Simulation summary

Crystal  Space group  System  Functional  Remark  Result
half-Heusler TiPtGe  F-43m  -  r2SCAN  -  volumetric mass density 9.97 g cm⁻³; decomposition energy ΔE_d (compound minus competing phases) -235 meV/atom; cohesive energy of the solid 5.71 eV atom⁻¹
trigonal Nb3Fe7CoAl intermetallic  P3m1  -  r2SCAN  -  elastic stiffness constant C11 297 GPa; elastic stiffness constant C12 117 GPa; elastic stiffness constant C13 107 GPa; elastic stiffness constant C33 312 GPa; elastic stiffness constant C44 73.6 GPa; elastic stiffness constant C14 5.2 GPa
cubic MgTaNiIr intermetallic  F-43m  -  r2SCAN  -  formation energy from the elements -0.4 eV atom⁻¹
orthorhombic rubidium thallium fluoride RbTlF4  Pbcm  -  r2SCAN + SOC  -  spin-splitting energy ΔE (VB) 0.00 meV; k-linear spin-splitting coefficient of the valence band 0.00 eV Å; energy separation of the spin-split conduction bands 0.00 meV; conduction-band spin-splitting coefficient α 0.00 eV Å
orthorhombic Y3PS6  Cmc21  -  r2SCAN shifted to the HSE06 gap  -  long-wavelength limit of the optical refractive index n_∞ 2.48; ε_∞ 6.17; 589 nm refractive index 2.67; birefringence Δn at long wavelengths 0.037; birefringence value (Δn) at λ = 589 nm 0.007; direct absorption edge (α = 1 μm⁻¹) 2.64 eV
monoclinic InMoO4F  C2/m  -  HSE06  -  ε_∞ 2.82; refr. index 1.68; Δn 0.072; sub-bandgap reflectance 0.064; high-frequency polarizability α_∞ 10.8 Å³ per formula unit
trigonal potassium lead gallium fluoride KPbGaF6  P312  -  r2SCAN shifted to the HSE06 gap + SOC  -  direct absorption edge (α = 1 μm⁻¹) 5.69 eV; theoretical optical absorption onset relative to E_g 0.29 eV; direct absorption edge (α = 10 μm⁻¹) 5.69 eV; direct absorption coefficient at 589 nm 0.00 per μm; ideal PCE at 0.5 μm absorber thickness (direct transitions only) 0.0 %
tetragonal zinc indium tin arsenide ZnIn2SnAs4  I-42m  -  HSE06 + SOC  -  S (undoped, 300 K) -676 uV/K; S (undoped, 600 K) -329 uV/K; S (undoped, 900 K) -210 uV/K
orthorhombic NbVCo intermetallic  Imma  -  r2SCAN  -  volume scaling exponent of the magnetic moment 6.23; incompressibility K 202 GPa
rhombohedral CoNi intermetallic  R-3m  -  r2SCAN  -  ε_2 at 3 eV excluding the intraband (Drude) term 14; ε_2 at 5 eV excluding the intraband (Drude) term 4.1
Ba2Al  I4/mmm  Zn substituting for Al, 1 in 9  SOGGA11  doubtful: it relaxed to a cell whose proportions differ from the given one's by over 8%  substitution energy E_sub 0.1 eV
hexagonal copper iron oxide CuFeO3  P63/mmc  -  r2SCAN+U  -  bulk modulus K 184 GPa
orthorhombic FrAuTl2 intermetallic  Cmcm  -  r2SCAN  -  average QTAIM charge of Fr 0.68 e; average QTAIM charge of Au -0.72 e; average QTAIM charge of Tl 0.02 e
TiNbC  P3m1  P3m1 order with 50% unlike pairs  r2SCAN+rVV10  -  electronic density of states near the Fermi level (within about 0.4 eV) 0.749 states/eV per atom
NbFeRuSn  F-43m  -  r2SCAN  -  formation energy from the elements -0.2 eV atom⁻¹
bixbyite In2O3  Ia-3  Mg(In) center  HSE06  -  total spin moment for q = 0 1 Bohr magnetons; total spin moment for q = -1 0 Bohr magnetons